1. A15 Ta₃Pt: HSE (remark: doubtful: it includes the strain energy of another functional's geometry) E_form -0.5 eV atom⁻¹
2. TlBiS₂ (thallium bismuth sulfide) [No. 166]: BLYP E_form -0.4 eV atom⁻¹
3. ZrTiCu4In2 [P4/mmm]: HSE E_form -0.2 eV atom⁻¹
4. YNi4Sn [Cmmm]: r²SCAN E_form -0.4 eV atom⁻¹
5. CdZr₂Au₃ [No. 123]: GGA-PBEsol E_form -0.5 eV atom⁻¹
6. scheelite-type potassium perrhenate: r²SCAN+rVV10 E_form -2.1 eV atom⁻¹ [expt.: formation enthalpy = -1097 kJ/mol (298 K)]
7. La₁₂ZnSi₅ [No. 71]: r²SCAN E_form -0.5 eV atom⁻¹
8. Nd₈V₇SiO₃₂ [No. 25]: r²SCAN E_form -3.2 eV atom⁻¹